DFT results

Zr6Ru4In3 (I4/mmm) was studied in DFT (PBEsol), where its unit cell volume (Z = 2) equals 491.7 Å³. Within PET-OMat-S (machine-learned potential), Ta2VSe4 (C2/m) is found to have a unit-cell volume (Z = 2) of 274.3 Å³. Within r2SCAN meta-GGA, V2O5H3 (Cm) is found to have a unit cell volume of 172.8 Å³ and a number of atoms in the cell of 20. SnSi3 (P-4m2) was studied in DFT (PBEsol), where its volume of the conventional unit cell (4 atoms) equals 92.92 Å³ and its volume per atom equals 23.23 Å³. Within MACE-MPA-0 (machine-learned potential), ZnMgAl4S8 (F-43m) is found to have a volume of the unit cell of 1050 Å³ and a number of formula units Z of 4. Within DFT (PBEsol), AlScAgLiSe4 (Aem2) is found to have a cell volume (Z = 4) of 793.8 Å³. Within PET-MAD-S 1.6 (machine-learned potential), W5Ta4Ti (P4/mmm) is found to have a cell volume V (Z = 1) of 167.1 Å³. Within DFT (PBEsol), Tm4GaTe3 (P2/c) is found to have a cell volume (Z = 2) of 422.9 Å³ and a volume per atom of 26.43 Å³.